[DFT-r2SCAN] orthorhombic Ag₃BrS (Cmcm, orthorhombic): calculated least direct gap slope with log volume = -1.86 eV, hydrostatic bulk modulus = 49.6 GPa
[DFT-r2SCAN] orthorhombic strontium magnesium germanide (Sr₃MgGe₂) (Ibam, orthorhombic): calculated least direct gap slope with log volume = -3.35 eV, hydrostatic bulk modulus = 29.6 GPa